formula & symmetry & system & method & result & experiment \\
\hline
K2HCl & No. 123 & - & GGA-PBEsol & mean Grüneisen parameter at 300 K 1.564; heat capacity at constant pressure at 300 K 94.84 J/(mol K); entropy at 298.15 K 141.80 J/(mol K) & - \\
LaRe2Si2 & No. 74 & - & PBEsol, quasi-harmonic to first order, at constant pressure & heat capacity at constant pressure at 300 K by PBEsol 115.5 J/(mol K) & - \\
BaLaAl4 & No. 191 & temperature: 300 & PET-MAD, anharmonic (SCPH), at 300 K, on a structure that the potential relaxed and DFT didn't & volume at 300 K by SCPH in a learned potential 28.27 Å³ per atom; vibrational entropy at 300 K by SCPH in a learned potential 208.8 J/(mol K) & - \\
Ho6WO12 & No. 148 & - & r2SCAN, quasi-harmonic to first order, at constant pressure, with the electrons' part, if any & heat capacity at constant pressure at 300 K by r2SCAN 380 J/(mol K) & - \\
NaAlSi3O8 & C2 & element: Na & a learned potential, harmonic, at constant volume, on a structure that the potential relaxed and DFT didn't & harmonic heat capacity at 298 K by a learned potential 202 J/(mol K) & NaAlSi3O8 (albite, P-1): heat capacity = 205.1 J/(mol K) (298 K) \\
TaNbSe2S4 & P21/m & - & PET-MAD, harmonic (on a structure that the potential relaxed and DFT didn't) & ratio of the lowest phonon gap's upper edge to its lower (1 if there is no gap) by a learned potential 1.34; zero-point energy by a learned potential 38.8 meV per atom; vibrational entropy at 298 K by a learned potential 236.8 J/(mol K); harmonic heat capacity at 298 K by a learned potential 180.8 J/(mol K) & - \\
ScAu4 & No. 87 & element: Au & PBEsol, harmonic & ratio of the lowest phonon gap's upper edge to its lower (1 if there is no gap) by PBEsol 1.5; zero-point energy by PBEsol 21.8 meV per atom; vibrational entropy at 298 K by PBEsol 212.5 J/(mol K); mean frequency of Au's vibrations by PBEsol 93 cm⁻¹; mean force constant of Au by PBEsol 111 N/m; root-mean-square displacement of Au along one axis at 0 K by PBEsol 0.0324 Å & - \\
Sr & No. 225 & - & GGA-PBEsol & mean linear thermal expansion coefficient at 300 K 22.77 10⁻⁶/K; mean Grüneisen parameter at 300 K 1.077; heat capacity at constant pressure at 300 K 25.23 J/(mol K); entropy at 298.15 K 52.90 J/(mol K) & linear thermal expansion coefficient = 23 10⁻⁶/K, Grüneisen parameter = 0.9, heat capacity = 26.4 J/(mol K) (298 K), standard entropy = 52.3 J/(mol K) (α, 298 K) \\
LiPd4InGe & No. 123 & element: Li & a learned potential, harmonic, on a structure that the potential relaxed and DFT didn't & ratio of the lowest phonon gap's upper edge to its lower (1 if there is no gap) by a learned potential 1.1; zero-point energy by a learned potential 32.6 meV per atom; vibrational entropy at 298 K by a learned potential 234.5 J/(mol K); mean frequency of Li's vibrations by a learned potential 365 cm⁻¹; root-mean-square displacement of Li along one axis at 298 K by a learned potential 0.109 Å & - \\
BaAlGe & No. 194 & - & PBEsol, harmonic & ratio of the lowest phonon gap's upper edge to its lower (1 if there is no gap) by PBEsol 1.58; zero-point energy by PBEsol 27.3 meV per atom; vibrational entropy at 298 K by PBEsol 118.8 J/(mol K) & - \\
Na3As-type Na3Sb & - & - & GGA-PBEsol & lowest optical phonon at the zone centre (negative if imaginary) 45.07 cm⁻¹; mean linear thermal expansion coefficient at 300 K 26.69 10⁻⁶/K; thermal expansion coefficient across the c axis at 300 K 31.34 10⁻⁶/K; thermal expansion coefficient along the c axis at 300 K 17.39 10⁻⁶/K; mean Grüneisen parameter at 300 K 1.175; heat capacity at constant pressure at 300 K 99.44 J/(mol K) & - \\
Ba2PtAg & No. 38 & - & r2SCAN, harmonic & ratio of the lowest phonon gap's upper edge to its lower (1 if there is no gap) by r2SCAN 1; zero-point energy by r2SCAN 12.9 meV per atom; vibrational entropy at 298 K by r2SCAN 216.4 J/(mol K) & - \\